Computed values

TaNbRuCo3 (R3m), +2.4% biaxial strain in the (11-20) plane by DFT-PBEsol => strain normal to the (11-20) plane -1.921 %
N3TiVZr (P3m1), -3% biaxial strain in the (11-20) plane by DFT-r2SCAN => strain normal to the (11-20) plane 2.594 %